Calculated properties

lithium strontium beryllium fluoride (Li$_2$SrBeF$_6$) [F222] by HSE06 → unit cell volume 502.0 Å³, number of formula units Z 4
rhodium palladium hydride (Rh$_2$Pd$_4$H) [P$\bar{3}$m1] by r2SCAN → unit cell volume 90.16 Å³, number of formula units Z 1
RbMgAlP2 [P2/m] by HSE06 → unit cell volume (10 atoms) 245.0 Å³
CdZn$_8$O$_8$(OH)F [Cmc2$_1$] by HSE06+D3 → unit cell volume (80 atoms) 920.0 Å³